Computed values

MACE-MPA-0 (machine-learned potential) run on Fe3GaO6 [R3] finished: unit cell volume (hexagonal axes, Z = 3) = 318.3 Å³
r2SCAN run on HgSnSe₂ [Cm, No. 8] finished: unit cell volume (8 atoms) = 240.8 Å³, volume per atom = 30.10 Å³
r2SCAN run on IrRhNi₂Co [P2₁/m, No. 11] finished: unit cell volume = 122.0 Å³, number of atoms in the cell = 10, volume per atom = 12.20 Å³
SevenNet-l3i5 (machine-learned potential) run on Al₄AgCoRu₃ [Fmm2, No. 42] finished: unit cell volume (Z = 4) = 512.7 Å³
PBE+D3 run on sulvanite VCu₃S₄ finished: unit cell volume = 149.8 Å³, number of formula units Z = 1, volume per atom = 18.72 Å³
HSE06+D3 run on C₁₀H₁₂N₂O₈S₂ [P1̄, No. 2] finished: unit cell volume = 351.2 Å³, number of formula units Z = 1
PET-OMat-S (machine-learned potential) run on CuLiB₂C₂ [P3̄m1, No. 164] finished: unit cell volume = 47.64 Å³, number of atoms in the cell = 6
PBE+U run on MnCo₃Ag₃O₈ [R3̄m, No. 166] finished: unit cell volume (hexagonal axes) = 506.7 Å³, number of formula units Z = 3
r2SCAN run on BiZr [P6₃/mmc, No. 194] finished: unit cell volume = 214.5 Å³, number of formula units Z = 4
PBE run on Ti₂PdRuGe₄ [Pm, No. 6] finished: unit cell volume (8 atoms) = 133.4 Å³
PBEsol run on PbFe₂ [P6₃/mmc, No. 194] finished: unit cell volume = 90.89 Å³, number of formula units Z = 2
r²SCANh run on Be₈TiGe₇P₁₆ [P4̄, No. 81] finished: unit cell volume = 561.3 Å³, number of formula units Z = 1